Calculated properties

Compound, Space group, Functional, Result
LuPdAs, P6̄2m, DFT (r2SCAN), solar absorptance at zero transmittance 56 %; luminous transmittance of a 10 nm thick film 28 %; hyperbolic spectral bandwidth Δ(ħω) 0.10 eV; avg. Im ε_inter for λ from 800 to 2500 nm 11
Sb8Se9, R-3m, r2SCAN+rVV10, solar absorptance at zero transmittance 45 %; luminous transmittance of a 10 nm thick film 11 %; hyperbolic spectral bandwidth Δ(ħω) 0.00 eV; avg. Im ε_inter for λ from 800 to 2500 nm 13
EuAmZrTiO₆, F4̄3m, r2SCAN+U, solar absorptance at zero transmittance 81 %; luminous transmittance of a 10 nm thick film 88 %; avg. Im ε_inter for λ from 800 to 2500 nm 5.7